Computed values

At the r2SCAN level, SrHf4N6 (Cmcm) shows a strontium electric field gradient (V<sub>zz</sub>) of -6.00 ×10²¹ V/m², an asymmetry parameter η of the Sr EFG tensor of 0.77, a magnitude of the Sr quadrupole coupling constant of 44.3 MHz and a Sr NQR frequency ν<sub>NQR</sub> (highest line) of 7.01 MHz. According to r2SCAN, La2Co3Ru (Cm) has a ruthenium electric field gradient (V<sub>zz</sub>) of -6.11 ×10²¹ V/m², an asymmetry parameter η of the Ru EFG tensor of 0.85, a magnitude of the Ru quadrupole coupling constant of 67.9 MHz and a Ru NQR frequency ν<sub>NQR</sub> (highest line) of 18.4 MHz. According to r2SCAN, Sc3GaAl2 (P4/mmm) has a gallium electric field gradient (V<sub>zz</sub>) of -0.36 ×10²¹ V/m², an asymmetry parameter η of the Ga EFG tensor of 0.00, a magnitude of the Ga quadrupole coupling constant of 1.51 MHz, a Ga NQR frequency ν<sub>NQR</sub> (highest line) of 0.754 MHz, an aluminum electric field gradient (V<sub>zz</sub>) of 0.07 ×10²¹ V/m² and an asymmetry parameter η of the Al EFG tensor of 0.00. At the r2SCAN level, tetragonal Zr<sub>2</sub>TiNi<sub>2</sub> (P4/mbm) shows a zirconium electric field gradient (V<sub>zz</sub>) of 1.68 ×10²¹ V/m², an asymmetry parameter η of the Zr EFG tensor of 0.35, a magnitude of the Zr quadrupole coupling constant of 7.16 MHz, a Zr NQR frequency ν<sub>NQR</sub> (highest line) of 2.10 MHz, a titanium electric field gradient (V<sub>zz</sub>) of 1.56 ×10²¹ V/m² and an asymmetry parameter η of the Ti EFG tensor of 0.03. According to r2SCAN, Na2In3Ge (Cm) has a germanium electric field gradient (V<sub>zz</sub>) of -1.26 ×10²¹ V/m², an asymmetry parameter η of the Ge EFG tensor of 0.13, a magnitude of the Ge quadrupole coupling constant of 5.96 MHz and a Ge NQR frequency ν<sub>NQR</sub> (highest line) of 0.992 MHz. At the r2SCAN level, Mo5Cr (Cmmm) shows a chromium electric field gradient (V<sub>zz</sub>) of 1.40 ×10²¹ V/m², an asymmetry parameter η of the Cr EFG tensor of 0.40, a magnitude of the Cr quadrupole coupling constant of 5.08 MHz and a Cr NQR frequency ν<sub>NQR</sub> (highest line) of 2.61 MHz. According to r2SCAN+U, monoclinic ScW<sub>4</sub>O<sub>12</sub> (C2/m) has a scandium electric field gradient (V<sub>zz</sub>) of -4.96 ×10²¹ V/m², an asymmetry parameter η of the Sc EFG tensor of 0.53, a magnitude of the Sc quadrupole coupling constant of 26.4 MHz and a Sc NQR frequency ν<sub>NQR</sub> (highest line) of 5.49 MHz. According to r2SCAN, TiCuAu2 (Pmmm) has a titanium electric field gradient (V<sub>zz</sub>) of 2.45 ×10²¹ V/m², an asymmetry parameter η of the Ti EFG tensor of 0.18, a magnitude of the Ti quadrupole coupling constant of 14.7 MHz, a Ti NQR frequency ν<sub>NQR</sub> (highest line) of 3.13 MHz, a copper electric field gradient (V<sub>zz</sub>) of 0.82 ×10²¹ V/m² and an asymmetry parameter η of the Cu EFG tensor of 0.46. At the r2SCAN level, monoclinic Na<sub>3</sub>Cd<sub>2</sub>SbO<sub>6</sub> (C2/m) shows a cadmium electric field gradient (V<sub>zz</sub>) of 6.63 ×10²¹ V/m², an asymmetry parameter η of the Cd EFG tensor of 0.24, an antimony electric field gradient (V<sub>zz</sub>) of -2.05 ×10²¹ V/m², an asymmetry parameter η of the Sb EFG tensor of 0.49, a magnitude of the Sb quadrupole coupling constant of 26.9 MHz and a Sb NQR frequency ν<sub>NQR</sub> (highest line) of 7.75 MHz. At the r2SCAN+rVV10 level, RbHgSnTe3 (Cmcm) shows a rubidium electric field gradient (V<sub>zz</sub>) of 1.22 ×10²¹ V/m², a magnitude of the Rb quadrupole coupling constant of 3.93 MHz, a Rb NQR frequency ν<sub>NQR</sub> (highest line) of 1.96 MHz, a tin electric field gradient (V<sub>zz</sub>) of 4.53 ×10²¹ V/m² and an asymmetry parameter η of the Sn EFG tensor of 0.13. At the r2SCAN+rVV10 level, triclinic C<sub>11</sub>H<sub>13</sub>N<sub>3</sub>O<sub>9</sub>Zn (P-1) shows a zinc electric field gradient (V<sub>zz</sub>) of -4.67 ×10²¹ V/m², an asymmetry parameter η of the Zn EFG tensor of 0.85, a magnitude of the Zn quadrupole coupling constant of 13.8 MHz and a Zn NQR frequency ν<sub>NQR</sub> (highest line) of 3.74 MHz. At the r2SCAN+rVV10 level, rhombohedral RbPrSe<sub>2</sub> (R-3m) shows a rubidium electric field gradient (V<sub>zz</sub>) of -4.07 ×10²¹ V/m², an asymmetry parameter η of the Rb EFG tensor of 0.00, a magnitude of the Rb quadrupole coupling constant of 13.1 MHz, a Rb NQR frequency ν<sub>NQR</sub> (highest line) of 6.57 MHz, a selenium electric field gradient (V<sub>zz</sub>) of 0.15 ×10²¹ V/m² and an asymmetry parameter η of the Se EFG tensor of 0.00. According to r2SCAN, orthorhombic Hf(CN<sub>2</sub>)<sub>2</sub> (Pbcn) has a hafnium electric field gradient (V<sub>zz</sub>) of 9.37 ×10²¹ V/m², an asymmetry parameter η of the Hf EFG tensor of 0.94, a magnitude of the Hf quadrupole coupling constant of 764 MHz, a Hf NQR frequency ν<sub>NQR</sub> (highest line) of 148 MHz, a carbon electric field gradient (V<sub>zz</sub>) of -3.84 ×10²¹ V/m² and an asymmetry parameter η of the C EFG tensor of 0.16. At the r2SCAN+rVV10 level, monoclinic C<sub>16</sub>H<sub>14</sub>BN<sub>6</sub>Tl (P2<sub>1</sub>) shows a thallium electric field gradient (V<sub>zz</sub>) of -17.3 ×10²¹ V/m², an asymmetry parameter η of the Tl EFG tensor of 0.39, a boron electric field gradient (V<sub>zz</sub>) of -1.61 ×10²¹ V/m², an asymmetry parameter η of the B EFG tensor of 0.68, a magnitude of the B quadrupole coupling constant of 1.58 MHz and a B NQR frequency ν<sub>NQR</sub> (highest line) of 0.849 MHz. According to r2SCAN, orthorhombic TiRuO<sub>4</sub> (Cmmm) has a titanium electric field gradient (V<sub>zz</sub>) of 3.28 ×10²¹ V/m², an asymmetry parameter η of the Ti EFG tensor of 0.39, a magnitude of the Ti quadrupole coupling constant of 19.6 MHz, a Ti NQR frequency ν<sub>NQR</sub> (highest line) of 4.14 MHz, a ruthenium electric field gradient (V<sub>zz</sub>) of 20.2 ×10²¹ V/m² and an asymmetry parameter η of the Ru EFG tensor of 0.06. According to r2SCAN+rVV10, tetragonal Cs2AsBr5 (I4mm) has a cesium electric field gradient (V<sub>zz</sub>) of 2.49 ×10²¹ V/m², an asymmetry parameter η of the Cs EFG tensor of 0.75, a magnitude of the Cs quadrupole coupling constant of 0.206 MHz, a Cs NQR frequency ν<sub>NQR</sub> (highest line) of 0.042 MHz, an arsenic electric field gradient (V<sub>zz</sub>) of -5.71 ×10²¹ V/m² and an asymmetry parameter η of the As EFG tensor of 0.00. At the r2SCAN level, monoclinic Ca<sub>2</sub>SiS<sub>4</sub> (P2<sub>1</sub>) shows a silicon electric field gradient (V<sub>zz</sub>) of -0.58 ×10²¹ V/m² and an asymmetry parameter η of the Si EFG tensor of 0.62. At the r2SCAN+U+rVV10 level, monoclinic CsMgMnBr<sub>5</sub> (C2/c) shows a cesium electric field gradient (V<sub>zz</sub>) of 6.00 ×10²¹ V/m², an asymmetry parameter η of the Cs EFG tensor of 0.42, a magnitude of the Cs quadrupole coupling constant of 0.497 MHz, a Cs NQR frequency ν<sub>NQR</sub> (highest line) of 0.105 MHz, a magnesium electric field gradient (V<sub>zz</sub>) of -1.40 ×10²¹ V/m² and an asymmetry parameter η of the Mg EFG tensor of 0.88. At the r2SCAN+rVV10 level, rhombohedral SrAgSCl (R-3m) shows a silver electric field gradient (V<sub>zz</sub>) of -0.56 ×10²¹ V/m², an asymmetry parameter η of the Ag EFG tensor of 0.00, a strontium electric field gradient (V<sub>zz</sub>) of 2.55 ×10²¹ V/m², an asymmetry parameter η of the Sr EFG tensor of 0.00, a magnitude of the Sr quadrupole coupling constant of 18.8 MHz and a Sr NQR frequency ν<sub>NQR</sub> (highest line) of 3.13 MHz. According to r2SCAN, BaPdPtGa (R3m) has a barium electric field gradient (V<sub>zz</sub>) of -16.7 ×10²¹ V/m², an asymmetry parameter η of the Ba EFG tensor of 0.00, a magnitude of the Ba quadrupole coupling constant of 95.3 MHz, a Ba NQR frequency ν<sub>NQR</sub> (highest line) of 47.6 MHz, a palladium electric field gradient (V<sub>zz</sub>) of 8.66 ×10²¹ V/m² and an asymmetry parameter η of the Pd EFG tensor of 0.00. At the r2SCAN+U level, trigonal LiAgNpCl6 (P-31c) shows a lithium electric field gradient (V<sub>zz</sub>) of -0.013 ×10²¹ V/m², an asymmetry parameter η of the Li EFG tensor of 0.00, a magnitude of the Li quadrupole coupling constant of 0.012 MHz, a Li NQR frequency ν<sub>NQR</sub> (highest line) of 0.006 MHz, a silver electric field gradient (V<sub>zz</sub>) of -0.45 ×10²¹ V/m² and an asymmetry parameter η of the Ag EFG tensor of 0.00. According to r2SCAN, cubic Ti<sub>7</sub>MoN<sub>8</sub> (Fm-3m) has a molybdenum electric field gradient (V<sub>zz</sub>) of 0.00 ×10²¹ V/m². At the r2SCAN level, orthorhombic FePt<sub>5</sub>Ga<sub>2</sub> (Cmmm) shows an iron electric field gradient (V<sub>zz</sub>) of 4.16 ×10²¹ V/m², an asymmetry parameter η of the Fe EFG tensor of 0.11, a gallium electric field gradient (V<sub>zz</sub>) of -0.66 ×10²¹ V/m², an asymmetry parameter η of the Ga EFG tensor of 0.82, a magnitude of the Ga quadrupole coupling constant of 2.74 MHz and a Ga NQR frequency ν<sub>NQR</sub> (highest line) of 1.52 MHz. At the r2SCAN level, TiNb3C2As2 (P3m1) shows a titanium electric field gradient (V<sub>zz</sub>) of 0.78 ×10²¹ V/m², an asymmetry parameter η of the Ti EFG tensor of 0.00, a magnitude of the Ti quadrupole coupling constant of 4.68 MHz and a Ti NQR frequency ν<sub>NQR</sub> (highest line) of 1.00 MHz.